Compound	Method	Remark	Result
R-3m PtCoO2(01-12) on P-6m2 NbN(10-10)	r²SCAN+rVV10	-	work of separation (WoS) 2.57 J/m2; minimum atom–atom distance between film and substrate 1.98 angstrom; ΔΦ (PtCoO₂ relative to NbN) -0.42 eV
Fm-3m CoSi2(110) on Pn-3m SiC2N4(110)	r²SCAN+rVV10	this method failed a lab check: work of separation	work of separation (WoS) 0.73 J/m2
PtSi(101) (Pnma) on PtO₂(010) (Pnnm)	r²SCAN+rVV10	this method failed a lab check: work of separation	work of separation (WoS) 2.97 J/m2
LaYO₃(110) (Pnma) on MgNb₂O₆(100) (Pbcn)	r²SCAN+rVV10	-	work of separation (WoS) 1.75 J/m2; minimum atom–atom distance between film and substrate 1.96 angstrom; potential step due to the interface dipole -0.692 eV
P21/m TiS3(10-1) on R-3m CuRhO2(10-14)	r²SCAN+rVV10	-	work of separation (WoS) 0.74 J/m2; minimum atom–atom distance between film and substrate 2.14 angstrom; potential step due to the interface dipole -0.51 eV
BAs(110) (F4̄3m) on NaF(100) (Fm3̄m)	r²SCAN+rVV10	-	work of separation (WoS) 0.234 J/m2; minimum atom–atom distance between film and substrate 3.04 angstrom; potential step due to the interface dipole 0.428 eV
TaRu(101) (P4/mmm) on ThSe₂(100) (Pnma)	r²SCAN+rVV10	this method failed a lab check: work of separation	work of separation (WoS) 1.67 J/m2
Ru(101̄0) (P6₃/mmc) on InF₃(101̄4) (R3̄c)	r²SCAN+rVV10	this method failed a lab check: work of separation	work of separation (WoS) 1.45 J/m2
Fm-3m TaN(100) on R-3m RbErS2(10-14)	r²SCAN+rVV10	this method failed a lab check: work of separation	work of separation (WoS) 0.95 J/m2
P4/nmm PaAs2(001) on Im-3m Nb(110)	r²SCAN+rVV10	-	work of separation (WoS) 3.33 J/m2; minimum atom–atom distance between film and substrate 2.60 angstrom; ΔΦ (PaAs₂ relative to Nb) -0.05 eV
Ti₃Al(202̄1) (P6₃/mmc) on ZnGa₂Se₄(100) (I4̄)	r²SCAN+rVV10	this method failed a lab check: work of separation	work of separation (WoS) 1.92 J/m2
MgSe₂(110) (Pa3̄) on HfO₂(110) (Fm3̄m)	r²SCAN+rVV10	-	work of separation (WoS) 1.19 J/m2; minimum atom–atom distance between film and substrate 1.98 angstrom; potential step due to the interface dipole 1.51 eV
F-43m GaAs(111)A on Fddd RuGa2(001), fit 2	r²SCAN+rVV10	-	work of separation (WoS) 1.70 J/m2; minimum atom–atom distance between film and substrate 2.35 angstrom; potential step due to the interface dipole 0.725 eV
PbTiO₃(100) (P4mm) on BiI₃(011̄2) (R3̄)	r²SCAN+rVV10	-	work of separation (WoS) 0.32 J/m2; minimum atom–atom distance between film and substrate 2.75 angstrom; potential step due to the interface dipole -0.27 eV
AuSn(101̄1) (P6₃/mmc) on TiN(100) (Fm3̄m)	r²SCAN+rVV10	-	work of separation (WoS) 1.14 J/m2; minimum atom–atom distance between film and substrate 2.35 angstrom
YN(100) (Fm3̄m) on Y₂Ti₂O₇(100) (Fd3̄m)	r²SCAN+rVV10	-	work of separation (WoS) 1.59 J/m2; minimum atom–atom distance between film and substrate 1.97 angstrom; potential step due to the interface dipole -2.32 eV